Simulation summary

crystal	space group	case	method	result	observed
NiRuP (100)	F-43m, No. 216	-	RPBE	adsorption energy of N by RPBE -0.74 eV; adsorption energy of O by RPBE 0.24 eV; adsorption energy of N less that of O by RPBE -0.98 eV	-
NaYSnCl6	P-31c	-	r2SCAN + SOC	valence spin splitting 0.00 meV; valence spin splitting coefficient α 0.00 eV Å; conduction spin splitting 0.00 meV; conduction spin splitting coefficient α 0.00 eV Å	-
Ac3NpO7	Cmcm, No. 63	-	r2SCAN meta-GGA	energy above hull 0.0 meV/atom; cohesive energy 6.82 eV/atom; density 8.87 g/cm³; formation energy with spin-orbit coupling -3.665 eV/atom	-
MnSnS4	P2/m, No. 10	[010], [001] shear strain component = +4.5%	r2SCAN+rVV10	lowest optical phonon at the zone centre (negative if imaginary) 104.3 cm⁻¹	-
Ba3SrTa2O9	P-3m1, No. 164	Zn_Ta, 1/4 substitution	r2SCAN meta-GGA	substitution energy 11.59 eV	-
TlLaZnSe3	Cmcm, No. 63	-	r2SCAN+rVV10	electron density of states mass 0.69 m_e; effective density of conduction states at 300 K 1.4e+19 per cm³; distance to the next conduction band 0.16 eV; hole mass 0.69 m_e; hole density of states mass 1.1 m_e; effective density of valence states at 300 K 2.8e+19 per cm³	-
AuBe5-type ZrNi5	F-43m	-	RPBE	longitudinal speed of sound 5.78 km/s; transverse speed of sound 3.15 km/s; Debye temperature 445 K	Debye temperature = 485 K (AuBe5 type)
Cr2RhO6 (210)	P42/mnm, No. 136	-	r2SCAN meta-GGA	surface energy 1.47 J/m2	-